Formula  Space group  Theory  Result
La2Pt3Si  Pmm2  r2SCAN  imaginary part of the interband dielectric function at 3 eV 13; imaginary part of the interband dielectric function at 5 eV 7.7
Ru$_{2}$CrAl  P4/mmm  r2SCAN  ħω_p (intraband, unscreened) 3.66 eV; minimum Drude plasma frequency over polarization directions 1.24 eV; energy of the lowest-lying plasmon 20.24 eV; percentage of solar radiation absorbed by an opaque slab 40 %; luminous transmittance T$_{lum}$ for a 10 nm thin film 12 %; width of the energy range where the principal components of Re ε differ in sign 0.00 eV